formula	space group	method	result
ZrRb₂O₃	C2/m	DFT-r2SCAN	cell volume V 408.7 Å³; number of atoms in the cell 24; volume per atom 17.03 Å³
Th₄LaN₅	I4/m	r2SCAN+rVV10	cell volume V 346.8 Å³; number of formula units Z 2
Ag₃AuRu₂S₆O₂₄	P-1	DFT-r2SCAN	unit cell volume (Z = 2) 943.2 Å³
Si₃Ge	P-4m2	Tersoff (force field)	unit cell volume 82.56 Å³; number of formula units Z 1